Compound, Symmetry, Theory, Unit cell volume [Å³], Number of formula units Z, Volume per atom [Å³]
Si5C3Ge2, Imm2, PET-MAD-S 1.6 (machine-learned potential), 291.2, 2, 14.56